DFT results

r2SCAN predicts that MgYb₂S₄ thiospinel has a distance to the next valence band of its spin of 0.05 eV.
r2SCAN predicts that BaGeIrO₆ (P312) has a distance to the next valence band of its spin of 0.07 eV.
r2SCAN gives PdF2 (Pa-3) a distance to the next valence band of its spin of 0.41 eV.
r2SCAN gives NpU₃Tl₂O₁₂ (R3̄m) a distance to the next valence band of its spin of 0.03 eV and a distance to the valence top of the other spin of 1.68 eV.